First-principles data

Calculations on L12 Pt3In [Pm-3m] with PBEsol yield a conventional cell volume of 63.66 Å³, a number of formula units Z of 1 and a volume per atom of 15.91 Å³.

Calculations on tetragonal CsSnI3 [I4/mcm] with LDA yield a conventional cell volume of 872.3 Å³ and a number of formula units Z of 4.

With PET-OMat-S (machine-learned potential), we obtain for Al3BP4 [P-43m] a conventional cell volume (Z = 1) of 146.8 Å³.

Calculations on tetragonal Ca2MgNSb [P4/mmm] with SCAN yield a conventional cell volume (5 atoms) of 103.2 Å³.

With PET-OMat-S (machine-learned potential), we obtain for orthorhombic HfTiN [Cmmm] a conventional cell volume (Z = 4) of 167.4 Å³.

With optB88-vdW, we obtain for rhombohedral PtCoOSe [R3m] a conventional cell volume (hexagonal axes) of 170.6 Å³ and a number of formula units Z of 3.

Calculations on trigonal AgBiCoF6 [P-31c] with r²SCAN+U yield a conventional cell volume of 276.1 Å³ and a number of atoms in the cell of 18.

With r²SCAN+rVV10, we obtain for Cs2NaBiI6 [Fm-3m] a conventional cell volume of 1818 Å³ and a number of atoms in the cell of 40.

With PET-OMat-S (machine-learned potential), we obtain for tetragonal YbScRh2Te2 [P-4m2] a conventional cell volume (Z = 1) of 130.3 Å³.

Calculations on TiHfCN [P4/mmm] with PBEsol yield a conventional cell volume of 43.07 Å³ and a number of atoms in the cell of 4.

With r²SCAN+rVV10, we obtain for rhombohedral Sc8CN3 [R-3m] a conventional cell volume (hexagonal axes) of 583.6 Å³, a number of formula units Z of 3 and a volume per atom of 16.21 Å³.

Calculations on 6R-CaGe2 with r²SCAN+rVV10 yield a conventional cell volume (hexagonal axes) of 415.8 Å³ and a number of formula units Z of 6.

With PBEsol, we obtain for hexagonal HgZnS2 [P63mc] a conventional cell volume of 176.8 Å³ and a number of formula units Z of 2.

Calculations on LuLiSSe [R-3m] with r²SCAN+D4 yield a conventional cell volume (hexagonal axes) of 505.4 Å³ and a number of formula units Z of 6.

With r2SCAN, we obtain for cubic Fe6Al2C [Fm-3m] a conventional cell volume of 414.7 Å³ and a number of atoms in the cell of 36.

With LDA, we obtain for monoclinic MgLaCuP2 [Cm] a conventional cell volume (Z = 2) of 198.1 Å³.

Calculations on orthorhombic Mg2Ge3 [Pnnm] with r2SCAN yield a conventional cell volume of 206.4 Å³, a number of atoms in the cell of 10 and a volume per atom of 20.64 Å³.

With r2SCAN, we obtain for monoclinic RbAuAl2Te4 [C2/c] a conventional cell volume (Z = 16) of 4691 Å³ and a volume per atom of 36.65 Å³.

With r2SCAN, we obtain for orthorhombic TbRhSb [Pnma] a conventional cell volume of 255.0 Å³ and a number of formula units Z of 4.

With r2SCAN, we obtain for monoclinic LaGd7Nb8O32 [C2] a conventional cell volume of 1234 Å³ and a number of formula units Z of 2.

With PET-OMat-S (machine-learned potential), we obtain for tetragonal HfTi3Nb2N6 [P4/mmm] a conventional cell volume (12 atoms) of 126.2 Å³ and a volume per atom of 10.52 Å³.

With r2SCAN, we obtain for orthorhombic BaCO2 [Imm2] a conventional cell volume of 149.7 Å³, a number of formula units Z of 2 and a volume per atom of 18.71 Å³.

With r2SCAN, we obtain for orthorhombic LiSc2Te3 [Immm] a conventional cell volume of 307.2 Å³ and a number of formula units Z of 2.

With r²SCAN+U+rVV10, we obtain for Ni2PdSnO5 [P1] a conventional cell volume of 207.5 Å³, a number of atoms in the cell of 18 and a volume per atom of 11.53 Å³.

Calculations on rhombohedral Mg5SSe4 [R3m] with r²SCAN+D3(BJ)-ATM+SOC yield a conventional cell volume (hexagonal axes) of 756.5 Å³, a number of formula units Z of 3 and a volume per atom of 25.22 Å³.

With PET-OMAD-S (machine-learned potential), we obtain for cubic SbTe [Fm-3m] a conventional cell volume of 240.8 Å³, a number of atoms in the cell of 8 and a volume per atom of 30.10 Å³.

With r2SCAN, we obtain for trigonal Sr3NbSn2O9 [P-3m1] a conventional cell volume (15 atoms) of 201.8 Å³ and a volume per atom of 13.46 Å³.

Calculations on tetragonal NbNi9Ga2 [P4/mmm] with PET-OMat-S (machine-learned potential) yield a conventional cell volume of 140.7 Å³, a number of atoms in the cell of 12 and a volume per atom of 11.72 Å³.

Calculations on Ruddlesden-Popper Sr2ZrO4 [I4/mmm] with r²SCAN+rVV10 yield a conventional cell volume (14 atoms) of 214.6 Å³.

With r²SCAN+rVV10, we obtain for monoclinic Tl4SiS4 [Cc] a conventional cell volume (Z = 4) of 970.2 Å³.

Calculations on vacancy-ordered double perovskite Cs2HfCl6 with SevenNet-l3i5 (machine-learned potential) yield a conventional cell volume of 1241 Å³, a number of atoms in the cell of 36 and a volume per atom of 34.46 Å³.

Calculations on trigonal Rb6HCl3 [P3m1] with r²SCAN+rVV10 yield a conventional cell volume (10 atoms) of 432.3 Å³.